Calculated properties

NdNi6Sn6 (Cmcm, No. 63) was studied in DFT-PBE, where its cell volume V equals 898.0 Å³ and its number of atoms in the cell equals 52. CHf<sub>3</sub>KN<sub>4</sub>Y (R3m, #160) was studied in DFT-r2SCAN, where its unit cell volume (hexagonal axes) equals 413.4 Å³ and its number of formula units Z equals 3. Al2Se2S (Cc) was studied in DFT-r2SCAN, where its unit-cell volume (Z = 4) equals 487.8 Å³. O<sub>6</sub>Pd<sub>2</sub>Ti (P-31m, #162) was studied in MS2, where its unit cell volume equals 93.26 Å³ and its number of formula units Z equals 1. Within DFT-r2SCAN, AgS<sub>8</sub>Sc<sub>5</sub> (F-43m, #216) is found to have a unit cell volume of 1238 Å³ and a number of formula units Z of 4. Within revPBE, cubic O<sub>2</sub>Ti (Fm-3m, #225) is found to have a unit cell volume (Z = 4) of 115.0 Å³. Within DFT-r2SCAN, MnRuGa2 (Fm-3m) is found to have a cell volume V of 220.5 Å³ and a number of formula units Z of 4. Au<sub>2</sub>P<sub>2</sub>Pb (Cmcm, #63) was studied in vdW-DF-cx, where its conventional cell volume (20 atoms) equals 421.1 Å³ and its volume per atom equals 21.05 Å³. F<sub>2</sub>HLi (R-3m, #166) was studied in DFT-HSE06, where its unit cell volume (hexagonal axes) equals 101.4 Å³, its number of formula units Z equals 3 and its volume per atom equals 8.454 Å³. Within DFT-r2SCAN, FeCo2Ge6 (P-3m1) is found to have a unit cell volume of 136.3 Å³ and a number of formula units Z of 1. Within r2SCAN+rVV10, Hg2GeTe4 (I-4) is found to have a conventional cell volume of 455.8 Å³ and a number of atoms in the cell of 14. Within r2SCAN+rVV10, AsInSe (Pnma, #62) is found to have a volume of the conventional unit cell of 321.2 Å³ and a number of atoms in the cell of 12. Al<sub>3</sub>P<sub>4</sub>Y (Cm, #8) was studied in DFT-PBE, where its unit cell volume equals 373.4 Å³ and its number of formula units Z equals 2. Within rev-vdW-DF2, Ge<sub>3</sub>I<sub>8</sub>Sn (P3m1, #156) is found to have a unit cell volume of 442.4 Å³ and a number of atoms in the cell of 12. B2 AlRh (Pm-3m, #221) was studied in DFT-PBE, where its cell volume V equals 27.04 Å³, its number of formula units Z equals 1 and its volume per atom equals 13.52 Å³. O<sub>8</sub>Sr<sub>2</sub>Ti<sub>3</sub> (C2/m, #12) was studied in rigid-ion Morse (force field), where its cell volume equals 360.8 Å³ and its number of formula units Z equals 2.